Computed values

## SnS in Cmc21, electrons
r²SCAN + SOC results
Seebeck coefficient at 900 K (doping 1e+18 per cm³): -572 μV/K
Seebeck coefficient at 900 K (doping 1e+19 per cm³): -381 μV/K
Seebeck coefficient at 900 K (doping 1e+20 per cm³): -216 μV/K
Seebeck coefficient at 900 K (doping 1e+21 per cm³): -111 μV/K

## spinel Ag2WO4
optB88-vdW results
energy of formation: -1.41 eV/atom
experiment: Ag2WO4 (phase not stated): formation enthalpy = -221.2 kcal/mol (298 K)